Simulation summary

crystal	space group	system	method	remark	result
WIr2Cu	I4/mmm	-	r2SCAN meta-GGA	-	density of electronic states g(E) within roughly 0.2 eV on either side of the Fermi level 0.400 states/eV per atom; Fermi velocity averaged over the Fermi surface 6.300 10⁵ m/s; Drude plasma energy ħω_p averaged over directions 5.726 eV; basal-plane Drude plasma energy ħω_p 5.027 eV; Drude plasma frequency for light polarized along c 6.915 eV; ρ_0λ averaged over transport directions 10.46 10⁻¹⁶ Ω m²
PdNiBaAs2	#119	-	r2SCAN meta-GGA	-	n(Ba 5p) per atom summed over filled states 6.0; normalized first moment of the occupied Ba 5p projected density of states about E_F -13.81 eV; n(Ni 3d) per atom summed over filled states 8.9; normalized first moment of the occupied Ni 3d projected density of states about E_F -1.81 eV; n(Pd 4d) per atom summed over filled states 9.2; normalized first moment of the occupied Pd 4d projected density of states about E_F -3.83 eV
potassium metaphosphate (KPO3)	#14	S on the O site (SO), site 4e at 0.27 0.55 0.03	r²SCAN with HSE06 band edges	further charges may be stable	no-phonon line energy for electron trapping by the defect in charge state +2 5.62 eV; reorganisation energy λ for electron capture by a centre of charge +2 2.92 eV; average phonon energy for electron capture in charge state +2 68 meV; lower bound on the HR factor for electron capture at charge +2 42.7; configuration-coordinate crossing-point barrier for electron capture by the +2 charge state 0.63 eV; PL peak position for radiative electron capture by the +2 charge state 2.70 eV
NiCu2PS4	#82	-	r²SCAN shifted to the HSE06 gap	-	long-wavelength index of refraction 3.11; clamped-ion dielectric permittivity ε(∞) 9.70; refractive index n (λ = 589 nm) 3.41; long-wavelength birefringence 0.142; birefringence Δn at 589 nm 0.456; E_onset (direct absorption, α = 1/μm) 1.74 eV
Ga2MnSrGe	#123	-	r2SCAN meta-GGA	-	magnitude of C_Q(Mn) 9.33 MHz; highest NQR transition frequency for Mn 2.80 MHz; electric field gradient (EFG) V_zz at gallium nuclei -16.4 ×10²¹ V/m²; EFG asymmetry (Ga) 0.30; magnitude of C_Q(Ga) 67.6 MHz; highest NQR transition frequency for Ga 34.3 MHz
Lu2Mo3O12	Pbcn	-	HSE06 hybrid DFT	-	calculated electronic band gap 5.49 eV
VHfO4	#13	-	HSE06 hybrid DFT	the magnetic order is undecided	net magnetization 0.00 μB per atom
Hf2Ni3Al5	Cmc21	-	r2SCAN meta-GGA	-	average QTAIM atomic volume of Hf 14.6 Å^3; average QTAIM atomic volume of Ni 24.4 Å^3; average QTAIM atomic volume of Al 9.2 Å^3